Task: estimate the DFT-r2SCAN result for In₂Se₃ (#11).
Answer: magnetic moment 0.00 μB/formula unit

Q: What does PBE0 give for AcZrNbO₆ (#14)?
A: The total spin moment per formula unit is 0.00 μB.

Q: What does r2SCAN+rVV10 give for ThSnSe3 (Cmcm)?
A: The net moment is 0.00 μB/formula unit.

Q: What does r2SCAN+rVV10 give for Rb₂KZr₂I₇ (#15)?
A: The total magnetization per formula unit is 0.00 μ_B.

Task: estimate the DFT-r2SCAN result for KAl(CO₃)₂ (#148).
Answer: total spin moment 0.00 μB/formula unit

Q: What does DFT-r2SCAN give for LaCoGe (#189) (remark: the magnetic order is undecided)?
A: The total magnetic moment is 0.00 μB/formula unit.

Task: estimate the LDA+SOC result for ZnFeSe₂ (#115) (remark: not the ground state).
Answer: total spin moment 3.90 μB/formula unit

Q: What does DFT-r2SCAN give for HfNbTc₂ (#225)?
A: The magnetic moment per formula unit is 0.00 μB.

Q: What does PBE+U give for SrLaFeO4 (Cmcm)?
A: The total spin moment per formula unit is 0.00 μB.

Task: estimate the DFT-PBE result for Ba₃MnTe₄Br (#140).
Answer: total spin moment 4.00 μB per formula unit

Task: estimate the DFT-r2SCAN result for Sr₄Re₆O₁₉ (#197).
Answer: magnetic moment 0.00 μB/formula unit

Task: estimate the r2SCAN+rVV10 result for Cs3Mg2PuBr9 (P-3m1).
Answer: magnetic moment 6.0 μB per formula unit